DFT results

formula  space group  system  experiment  method  theoretical energy band gap [eV]
BaSc2S3  P-3m1  (11-20) slab, film thickness 7.6 Å  -  hybrid DFT (HSE06)  0.00
AcInBi2  P4/mmm  -  -  hybrid DFT (HSE06)  0.00
K2PdHg2Cl8  C2/m  -  -  hybrid DFT (HSE06)  3.46
VRh5Pt6  Immm  -  -  hybrid DFT (HSE06)  0.00
Be2SiC2  P-4m2  -  -  hybrid DFT (HSE06)  1.54
Ru3Zn2Ge  P2/m  -  -  hybrid DFT (HSE06)  0.00
Ni2CuAl  Pmmm  (110) slab, film thickness 10.3 Å  -  DFT (r2SCAN)  0.00
Ba2MgIn3Al4  P-4m2  -  -  DFT (r2SCAN)  0.00
Tl3Sc3PaS8  R-3m  -  -  hybrid DFT (HSE06)  0.90
NaCa3SbO6  R-3c  -  -  DFT (r2SCAN)  4.12
Zr2IrNi3  R-3m  -  -  TM  0.00
Sr3La3ScTe8  R-3m  -  -  hybrid DFT (HSE06)  0.00
Tl2Ag2GeTe4  Fmm2  -  -  vdW-DF-cx  0.00
zavaritskite (BiOF)  P4/nmm  -  band gap = 3.6 eV (approximate value)  PBEsol+SOC  2.21
Ag6Br5Cl  P3m1  -  -  hybrid DFT (HSE06)  2.39
RbGdSiSe4  P21  -  -  hybrid DFT (HSE06)  3.10